First-principles data

| formula | symmetry | method | result |
|---|---|---|---|
| MgGeN2 (magnesium germanium nitride) | R-3m | DFT (PBEsol) | unit cell volume (hexagonal axes) 113.7 Å³; number of atoms in the cell 12 |
| La8Ga6AlTl | Fmm2 | DFT (PBEsol) | unit cell volume (Z = 4) 1754 Å³ |
| AuBa2Zn | P3m1 | MACE-MPA-0 (machine-learned potential) | unit cell volume (Z = 1) 167.8 Å³ |
| AsMn2Sb | P-3m1 | r2SCAN meta-GGA | unit cell volume 156.4 Å³; number of formula units Z 2 |
| Fe3Mn | R-3m | PET-OMat-S (machine-learned potential) | unit cell volume (hexagonal axes) 134.3 Å³; number of formula units Z 3 |
| LiPdSc2 | Immm | SevenNet-0 (machine-learned potential) | unit cell volume 149.7 Å³; number of formula units Z 2 |
| AgCo2Nb | Fm-3m | LAK | unit cell volume (Z = 4) 227.4 Å³ |
| Cu2GeO3 | Imm2 | DFT (PBEsol) | unit cell volume 140.8 Å³; number of formula units Z 2 |
| NbSe4Y | I41/a | TM | unit cell volume 622.7 Å³; number of atoms in the cell 24 |
| Cd3SSe2 | Imm2 | r²SCAN+SOC | unit cell volume 331.4 Å³; number of atoms in the cell 12 |
| Ge3Pt4Si | Cm | PET-OMAD-S (machine-learned potential) | unit cell volume 268.9 Å³; number of formula units Z 2 |
| ScAlB2N4 | P3m1 | DFT-LDA | unit cell volume 69.96 Å³; number of formula units Z 1 |